First-principles data

r2SCAN predicts that Sm2Ti2O5S2 (space group I4/mmm) has a DOS effective mass m<sub>d</sub>* of the conduction band of 2.1 mₑ, an effective density of states in the conduction band at 300 K of 7.5e+19 cm^-3, an energy separation to the next conduction band of 0.02 eV, a m<sub>h</sub>* of 0.73 mₑ, a hole DOS mass m<sub>dh</sub> of 2.4 mₑ and a VB effective density of states at 300 K of 9.4e+19 cm^-3.
r2SCAN gives KN<sub>7</sub>P<sub>4</sub> (space group Pmn2<sub>1</sub>) a DOS effective mass m<sub>d</sub>* of the conduction band of 2.8 mₑ, an effective density of states in the conduction band at 300 K of 1.2e+20 cm^-3, an energy separation to the next conduction band of 0.04 eV, a m<sub>h</sub>* of 3.8 mₑ, a hole DOS mass m<sub>dh</sub> of 7.7 mₑ and a VB effective density of states at 300 K of 5.4e+20 cm^-3.
r2SCAN+rVV10 predicts that La2CuGaSe5 (space group Cmc21) has a DOS effective mass m<sub>d</sub>* of the conduction band of 0.40 mₑ, an effective density of states in the conduction band at 300 K of 6.3e+18 cm^-3, an energy separation to the next conduction band of 0.31 eV, a m<sub>h</sub>* of 0.86 mₑ, a hole DOS mass m<sub>dh</sub> of 1.3 mₑ and a VB effective density of states at 300 K of 3.9e+19 cm^-3.
r2SCAN+rVV10 predicts that C7H3O2N2Cl (space group P-1) has a DOS effective mass m<sub>d</sub>* of the conduction band of 14 mₑ, an effective density of states in the conduction band at 300 K of 1.3e+21 cm^-3, an energy separation to the next conduction band of 0.00 eV, a m<sub>h</sub>* of 3.6 mₑ, a hole DOS mass m<sub>dh</sub> of 5.1 mₑ and a VB effective density of states at 300 K of 2.9e+20 cm^-3.